Computed values

tetragonal Fe-Pt-Pd-Ni compound Fe<sub>5</sub>Pt<sub>2</sub>PdNi<sub>2</sub> (No. 123), under biaxial strain of +2.4% in the (100) plane by r2SCAN => density of states N(E) averaged over approximately E<sub>F</sub> ± 0.2 eV 0.643 states/eV per atom, spin polarization ratio near the Fermi energy -55.77 %, largest on-site spin moment 3.148 Bohr magnetons
monoclinic sodium oxide (NaO<sub>3</sub>) (No. 4), uniaxial strain ∥ [001]: +1%, transverse dimensions constant by PBEsol => density of states N(E) averaged over approximately E<sub>F</sub> ± 0.2 eV 1.168 states/eV per atom
Cr3Si-type Nb<sub>3</sub>Si, uniaxial strain ∥ [001]: +2.4%, transverse dimensions constant by MN15-L => density of states N(E) averaged over approximately E<sub>F</sub> ± 0.2 eV 1.208 states/eV per atom
BaIn (Cmcm), (001) surface, 11.0 Å film by HSE06 => density of states N(E) averaged over approximately E<sub>F</sub> ± 0.2 eV 0.767 states/eV per atom
V5Ge (Cmmm), (010) surface, 6.1 Å film by HSEsol+SOC => density of states N(E) averaged over approximately E<sub>F</sub> ± 0.2 eV 1.081 states/eV per atom
WSi2C3 (Imm2), +1.5% uniaxial strain along [001], other dimensions held by BEEF-vdW => density of states N(E) averaged over approximately E<sub>F</sub> ± 0.2 eV 0.429 states/eV per atom, elastic strain energy 2.517 meV/atom, uniaxial stress (tension positive) 4.824 GPa
rhombohedral La-Pd-Ag compound LaPdAg<sub>2</sub> (No. 160), keeping the LaPdCu<sub>2</sub> lattice by PBEsol => density of states N(E) averaged over approximately E<sub>F</sub> ± 0.2 eV 0.455 states/eV per atom, average Fermi velocity 5.195 10⁵ m/s
Ga4AlN2As3 (R3m) by HSE06 => density of states N(E) averaged over approximately E<sub>F</sub> ± 0.2 eV 0.073 states/eV per atom